Simulation summary

Calculations on tetragonal TlCuMgCdS4 (I-4) with r²SCAN+rVV10 yield an elastic shear modulus of 20 GPa and a Young's modulus (Y) of 54 GPa. Calculations on C12H13O9Rb (P-1) with r²SCAN+rVV10 yield an elastic shear modulus of 13.4 GPa, a Young's modulus (Y) of 33.8 GPa, a Poisson's ratio ν of 0.27, a mass density of 2.02 g/cc, an inverse volume compressibility of 20.6 GPa and a universal anisotropy index A^U of 2.1. Calculations on tetragonal Ba4AcIn2SnO10 (P4/mmm) with PBEsol yield an elastic shear modulus of 43 GPa and a Young's modulus (Y) of 113 GPa. With r2SCAN, we obtain for rhombohedral NaAgZn4Sc2O8 (R-3m) an elastic shear modulus of 47 GPa and a Young's modulus (Y) of 126 GPa. With r²SCAN+rVV10, we obtain for monoclinic Tl4In3AlS8 (Cc) an elastic shear modulus of 10 GPa and a Young's modulus (Y) of 27 GPa. With r2SCAN, we obtain for Nb2AuSn (P4/mmm) an elastic shear modulus of 48.3 GPa, a Young's modulus (Y) of 132 GPa, a Poisson's ratio ν of 0.37, a mass density of 11.3 g/cc, an inverse volume compressibility of 170 GPa and a universal anisotropy index A^U of 11. Calculations on orthorhombic Ti4SiC2 (Cmcm) with r²SCAN+rVV10 yield an elastic shear modulus of 125 GPa and a Young's modulus (Y) of 308 GPa. Calculations on cubic Zr7TaC8 (Fm-3m) with r2SCAN yield an elastic shear modulus of 186 GPa and a Young's modulus (Y) of 445 GPa. Calculations on Sc6CO5 (C2/m) with r2SCAN yield an elastic shear modulus of 127 GPa, a Young's modulus (Y) of 309 GPa, a Poisson's ratio ν of 0.22, a mass density of 4.44 g/cc, an inverse volume compressibility of 184 GPa and a universal anisotropy index A^U of 0.09. With r2SCAN, we obtain for monoclinic KSbB2O6 (Cc) an elastic shear modulus of 34.1 GPa, a Young's modulus (Y) of 86.6 GPa, a Poisson's ratio ν of 0.27, a mass density of 3.75 g/cc, an inverse volume compressibility of 55.0 GPa and a universal anisotropy index A^U of 12. With r2SCAN, we obtain for rhombohedral AgAlSiO4 (R3c) an elastic shear modulus of 27 GPa and a Young's modulus (Y) of 70 GPa. With r2SCAN, we obtain for tetragonal Ti4Nb3Al (P4/mmm) an elastic shear modulus of 38.3 GPa, a Young's modulus (Y) of 104 GPa, a Poisson's ratio ν of 0.36, a mass density of 5.99 g/cc, an inverse volume compressibility of 120 GPa and a universal anisotropy index A^U of 0.92. Calculations on enargite-type copper thiophosphate with r2SCAN yield an elastic shear modulus of 39.1 GPa, a Young's modulus (Y) of 102 GPa, a Poisson's ratio ν of 0.31, a mass density of 4.24 g/cc, an inverse volume compressibility of 87.5 GPa and a universal anisotropy index A^U of 0.25. With r2SCAN, we obtain for WRuIr2 (Cmcm) an elastic shear modulus of 224 GPa and a Young's modulus (Y) of 559 GPa. With r²SCAN+rVV10, we obtain for monoclinic La2Zn3Cl12 (C2/c) an elastic shear modulus of 15 GPa and a Young's modulus (Y) of 40 GPa. With r2SCAN, we obtain for tetragonal AgZn (I41/amd) an elastic shear modulus of 23.6 GPa, a Young's modulus (Y) of 66.0 GPa, a Poisson's ratio ν of 0.40, a mass density of 9.22 g/cc, an inverse volume compressibility of 105 GPa and a universal anisotropy index A^U of 18. With r2SCAN, we obtain for MnNi4Sn (C2/m) an elastic shear modulus of 67.5 GPa, a Young's modulus (Y) of 179 GPa, a Poisson's ratio ν of 0.32, a mass density of 9.07 g/cc, an inverse volume compressibility of 167 GPa and a universal anisotropy index A^U of 1.2. With r²SCAN+rVV10, we obtain for rhombohedral TlLaSe2 (R-3m) an elastic shear modulus of 21.5 GPa, a Young's modulus (Y) of 54.9 GPa, a Poisson's ratio ν of 0.28, a mass density of 6.57 g/cc, an inverse volume compressibility of 41.0 GPa and a universal anisotropy index A^U of 1.0. Calculations on monoclinic TiMnAu6 (C2/m) with r2SCAN yield an elastic shear modulus of 38.0 GPa, a Young's modulus (Y) of 105 GPa, a Poisson's ratio ν of 0.38, a mass density of 15.7 g/cc, an inverse volume compressibility of 151 GPa and a universal anisotropy index A^U of 1.1. With r2SCAN, we obtain for tetragonal Co2Al3 (I4/mmm) an elastic shear modulus of 101 GPa, a Young's modulus (Y) of 250 GPa, a Poisson's ratio ν of 0.24, a mass density of 5.42 g/cc, an inverse volume compressibility of 161 GPa and a universal anisotropy index A^U of 0.50. Calculations on Ti3InN (Pm-3m) with r2SCAN yield an elastic shear modulus of 68 GPa and a Young's modulus (Y) of 177 GPa. With r2SCAN, we obtain for tetragonal Hf2Zr6Pd3Ag (P4/mmm) an elastic shear modulus of 50.2 GPa, a Young's modulus (Y) of 133 GPa, a Poisson's ratio ν of 0.32, a mass density of 9.14 g/cc, an inverse volume compressibility of 125 GPa and a universal anisotropy index A^U of 0.85. With r²SCAN+U, we obtain for triclinic MgV4O10 (P-1) an elastic shear modulus of 51.3 GPa, a Young's modulus (Y) of 125 GPa, a Poisson's ratio ν of 0.21, a mass density of 3.54 g/cc, an inverse volume compressibility of 69.2 GPa and a universal anisotropy index A^U of 0.66. Calculations on triclinic NiCo5O12 (P-1) with r²SCAN+U+rVV10 yield an elastic shear modulus of 46.3 GPa, a Young's modulus (Y) of 117 GPa, a Poisson's ratio ν of 0.26, a mass density of 5.12 g/cc, an inverse volume compressibility of 46.2 GPa and a universal anisotropy index A^U of 11.